Computed values

Crystal & Space group & Case & Functional & Remark & Result & measured \\
\hline
Rb2Zn(CO3)2 & C2/m & - & r²SCAN shifted to the HSE06 gap & - & refractive index at 589 nm at 8° to the c axis 1.50; refractive index nearly perpendicular to (100) at a wavelength of 589 nm 1.62; b-axis refractive index at 589 nm 1.63 & - \\
Ga4SnSb2Te & I-42m, #121 & - & r²SCAN+rVV10 and r²SCAN & signs depend on the cell's orientation & e14 component of the piezoelectric stress tensor 0.30 C/m2; e36 component of the piezoelectric stress tensor 0.29 C/m2 & - \\
Tl2TeI6 & P2_1/c, #14 & - & r²SCAN+rVV10 & - & vibrational Helmholtz energy A_vib at 50 K 8 meV per atom; vibrational Helmholtz energy A_vib at 100 K -5 meV per atom; vibrational Helmholtz energy A_vib at 200 K -47 meV per atom; vibrational Helmholtz energy A_vib at 298 K -101 meV per atom; vibrational Helmholtz energy A_vib at 600 K -313 meV per atom; vibrational Helmholtz energy A_vib at 1000 K -654 meV per atom & - \\
C26H22Ag2F14O4S2 & P-1, #2 & - & r²SCAN+rVV10 & - & Pugh's ductility index (B/G) 2.50; longitudinal sound velocity vL 3.13 km/s; shear wave velocity 1.60 km/s; average sound speed v_avg 1.79 km/s; characteristic Debye temperature Θ 243 K; theoretical minimum κL 0.73 W/mK & - \\
Ag2Au & C2/m, #12 & - & DFT-r2SCAN & - & real part ε1 of the complex permittivity for 633 nm light -16; imaginary permittivity ε″ at 633 nm 3.8 & - \\
film of LaIr5 on AlN(0001) & - & - & DFT-r2SCAN & - & interfacial energy per unit area (γ_int) 1.32 J/m2 & - \\
Ti3C & Immm & - & DFT-r2SCAN & - & σ_abs/V for a small spherical nanoparticle in water at λ = 400–700 nm 15 μm²/μm³; σ_abs/V for a small spherical nanoparticle in water at λ = 700–1350 nm 5.9 μm²/μm³ & - \\
KCl(100)/CaO2(001) & - & - & r²SCAN+rVV10 with HSE06 band edges & - & barrier height for holes going from the film to the substrate -0.89 eV & - \\
NbIr3 & Pm-3m, #221 & at 300 K & DFT-r2SCAN & - & 50% quantile of the κL-weighted phonon frequency distribution 123 cm⁻¹; 90% quantile of the κL-weighted phonon frequency distribution 165 cm⁻¹ & - \\
Fr4BiSbCl12 & P4/mmm, #123 & - & r²SCAN+rVV10 & - & distance to the convex hull 0.0 meV per atom; density 4.72 g/cm3; ΔEf with SOC -1.679 eV per atom & - \\
Hf2PdPt9 & P4/mmm, #123 & - & DFT-r2SCAN & - & g(EF) 0.80 per eV per atom & - \\
KTi2H2F11 & P-1, #2 & - & DFT-HSE06 & - & calculated bandgap energy 6.83 eV & - \\
SrGaTaO5 & C2/c, #15 & - & r²SCAN + SOC & - & valence-band spin splitting 0.00 meV; spin-splitting coefficient αVB 0.00 eV Å; spin-splitting energy ΔE (CB) 0.00 meV; SOC-induced spin-splitting parameter α (conduction band) 0.00 eV Å & - \\
BaAg2SnSeS3 & P1, #1 & holes & HSE06 + SOC & - & maximum PF/τ at room temperature 2.9 ×10¹⁰ W/(m K² s); maximum PF/τ at 600 K 7.9 ×10¹⁰ W/(m K² s); maximum PF/τ at 900 K 14 ×10¹⁰ W/(m K² s) & - \\
cadmium germanium phosphide chalcopyrite & - & - & an optimally tuned hybrid (PBE-based) & - & tuned short-range Fock exchange fraction α 19.3 %; position variance ⟨r²⟩ − ⟨r⟩² of the tuning Wannier function 4.08 Å² & - \\
Nb2WTiO8 (100) & Cmmm, #65 & 10.2 Å film & PET-OMAD-S (machine-learned potential) & - & surface energy σ 0.98 J/m2 & - \\
Os2SiGe & P2_1, #4 & - & TPSS & doubtful & conduction-band effective mass 1.37 m_e & - \\
Ta3Ru & Pm-3n, #223 & - & DFT-r2SCAN & - & real part ε1 of the complex permittivity for 633 nm light 8.2; imaginary permittivity ε″ at 633 nm 39 & - \\
amorphous Ta–Ti–O (21.2 at.% Ta, 8.6 at.% Ti and 70.2 at.% O) & - & - & r²SCAN+rVV10 & a learned potential made the glass & density 6.71 g/cm3 & - \\
barium hexafluorostannate & R-3, #148 & self-trapped electron & DFT-r2SCAN & - & self-trapping energy 1.26 eV; energy level below the conduction band minimum 3.47 eV; lattice distortion energy 2.21 eV; hopping barrier 0.70 eV & - \\
ZrTeS4 & P2/m, #10 & sheet, 3 layers & HISS+SOC & - & surface ionization energy 6.43 eV & - \\
Pd2CuSn & P4/mmm, #123 & at 6 GPa & vdW-DF3-opt1 & without LO-TO splitting & highest optical phonon frequency at Γ 223 cm⁻¹ & - \\
Sr2GaAlSe5 & Cmc2_1, #36 & Pr incorporated on the Sr sublattice, site 4a at 0 0.12 0.38, in the growth that favours it most & r²SCAN+rVV10 with HSE06 band edges & - & ΔEf(q = +1) with the Fermi energy at the VBM -1.27 eV; ΔEf(q = 0) with the Fermi energy at the VBM 0.97 eV & - \\
CsErCdTe3 & Cmcm, #63 & - & r²SCAN+rVV10 & - & root-mean-square displacement of cadmium atoms along a at 298 K 0.127 Å; rms displacement of Cd along the b axis at 298 K 0.153 Å; root-mean-square displacement of cadmium along the c axis at 298 K 0.116 Å; root-mean-square displacement of tellurium atoms along a at 298 K 0.114 Å; rms displacement of Te along the b axis at 298 K 0.124 Å; root-mean-square displacement of tellurium along the c axis at 298 K 0.113 Å & - \\
Pt(NH3)2(NO2)2 & C2/m, #12 & - & r²SCAN+rVV10 shifted to the HSE06 gap & - & refractive index in the long-wavelength limit 1.83; high-frequency relative permittivity 3.34; refractive index at a wavelength of 589 nm 1.87; long-wavelength refractive-index anisotropy 0.346; double refraction for 589 nm light 0.376; νd 25 & Pt(NH3)2(NO2)2 (phase not stated): refractive index = 1.742 (at 589 nm, middle principal value) \\
PuRuSi & Pnma, #62 & - & DFT-r2SCAN & - & density of states at the Fermi level with spin-orbit coupling 0.64 per eV per atom & - \\
Mn3Rh4Sb & I4/mmm & - & r²SCAN + SOC & - & magnetocrystalline anisotropy constant 0.16 MJ/m³; E_MAE 0.040 meV per magnetic atom; μ₀H_K 0.29 T; hardness parameter κ 0.32; theoretical maximum energy product 256 kJ/m³; spin magnetization 1.40 T & - \\
Sc4Mg5Zr & P4/mmm & - & DFT-r2SCAN & - & V/N 23.0 Å³/atom & - \\
AgAuCdGeTe4 & I-4, #82 & - & DFT-r2SCAN & - & frequency of the lowest Γ-point optical mode (negative values denote imaginary frequencies) 15.16 cm⁻¹ & - \\
MnPd3Al & Cmcm, #63 & - & DFT-r2SCAN & - & abs(CQ) for Al 1.29 MHz; highest ν_NQR(Al) 0.382 MHz & - \\
orthorhombic calcium zirconate & Pnma, #62 & Ca and Zr on each other's sites, charge: 0 & DFT-r2SCAN & - & formation energy of a pair of neighbouring anti-site defects 1.96 eV & - \\
amorphous Al2Sn2O7 on GaN & - & - & r²SCAN with hybrid band edges & a learned potential made the glass & valence band offset (VBO, barrier for holes) 1.279 eV & - \\